First-principles data

| Crystal | Symmetry | Method | Result |
|---|---|---|---|
| Ni2TiIn | Fm-3m | revTPSS | unit cell volume (Z = 4) 219.5 Å³; volume per atom 13.72 Å³ |
| IrOs₃Ba₂B₃C | Pmm2, no. 25 | DFT-r2SCAN | unit cell volume (Z = 1) 179.1 Å³ |
| Cr3Co2Ga2 | R3m | DFT-r2SCAN | unit cell volume (hexagonal axes, 21 atoms) 261.4 Å³ |
| grossite calcium dialuminate | - | PET-OMat (a learned potential that was trained on PBE), at its own relaxed structure and not DFT's | unit cell volume 613.4 Å³; number of formula units Z 4 |
| Cu₃AsSe₄ | Fmm2, no. 42 | DFT-PBEsol | unit cell volume (32 atoms) 676.3 Å³; volume per atom 21.13 Å³ |
| Ti₄LiN₅ | I4/m, no. 87 | DFT-PBEsol | unit cell volume 181.2 Å³; number of formula units Z 2 |
| Bi₄Ag₃La₃ | I4̄3d, no. 220 | MACE-MPA-0 (machine-learned potential) | unit cell volume (40 atoms) 1133 Å³ |
| Hg₂Ca₂SiGe | P6̄m2, no. 187 | HSE12+SOC | unit cell volume 143.3 Å³; number of formula units Z 1; volume per atom 23.88 Å³ |